First-principles data

compound  space group  functional  remark  result
Ni2CdO4  I41/amd, no. 141  r2SCAN+U+rVV10  -  cell volume 304.1 Å³; number of atoms in the cell 28; volume per atom 10.86 Å³
Hf3GeC2  P63/mmc, no. 194  DFT (r2SCAN)  -  cell volume (Z = 2) 176.1 Å³
DyHO2  P21/m, no. 11  DFT (PBEsol)  -  unit cell volume 86.58 Å³; number of atoms in the cell 8
Ru2Ni6Si3Ge  Pm  DFT (r2SCAN)  -  unit cell volume (12 atoms) 140.1 Å³; volume per atom 11.68 Å³
Ti2Pt2PbSi  P-4m2  DFT (r2SCAN)  -  cell volume V (Z = 1) 112.5 Å³
GaFe7  I4/mmm, no. 139  DFT (PBEsol)  -  volume of the conventional unit cell (16 atoms) 179.8 Å³
B6As5Sb  Cm, no. 8  DFT (PBEsol)  -  unit cell volume (24 atoms) 344.0 Å³; volume per atom 14.33 Å³
GaFeMnW  P4222, no. 93  N12  -  volume of the unit cell (16 atoms) 198.0 Å³
TaNb2Si2  P4/mbm  PET-OMat-S (machine-learned potential)  -  volume of the conventional unit cell 160.1 Å³; number of formula units Z 2
AgNa3O2  Ibam, no. 72  DFT (r2SCAN)  -  unit cell volume 346.6 Å³; number of formula units Z 4
L12 lanthanum tristannide  Pm-3m, no. 221  DFT (r2SCAN)  -  volume of the unit cell 110.6 Å³; number of formula units Z 1
Rh4Ta  I4/mmm, no. 139  r2SCAN+rVV10  -  cell volume (10 atoms) 143.6 Å³
RhCuAg4  Pmmm  hybrid DFT (HSE06)  -  cell volume (6 atoms) 97.02 Å³
PbCuAsO4  P-1, no. 2  PET-OMat-S (machine-learned potential)  -  volume of the unit cell 235.0 Å³; number of atoms in the cell 14
Zn2BaO3  Immm, no. 71  DFT (r2SCAN)  -  unit cell volume 160.7 Å³; number of formula units Z 2; volume per atom 13.39 Å³
Sn2GeSi  Ama2, no. 40  DFT (r2SCAN)  -  unit-cell volume (16 atoms) 448.4 Å³
Cr2Mo3HfN6  P3m1, no. 156  DFT (r2SCAN)  -  volume of the unit cell 116.1 Å³; number of formula units Z 1
Pd2Ti5  I4/mmm, no. 139  DFT (PBEsol)  -  unit cell volume (Z = 2) 221.4 Å³
LaMn2SiN  Cmcm  PET-OMat-S (machine-learned potential)  not the ground state  cell volume V (Z = 4) 294.4 Å³; volume per atom 14.72 Å³
Sn2Al3CoSc3  P-62m, no. 189  DFT (r2SCAN)  -  cell volume V 170.6 Å³; number of formula units Z 1
Zn4CdSe5  I-4, no. 82  DFT (r2SCAN)  -  unit-cell volume 476.4 Å³; number of formula units Z 2
Sr2AlTaO6  P4/mmm  SevenNet-l3i5 (machine-learned potential)  -  cell volume V (10 atoms) 123.9 Å³
Mg4Se3S  Pm-3m, no. 221  PET-OMAD-S+D3(BJ) (machine-learned potential)  -  unit cell volume (8 atoms) 149.9 Å³
Au3VO4  P-3m1  DFT (r2SCAN)  -  unit cell volume 289.0 Å³; number of atoms in the cell 16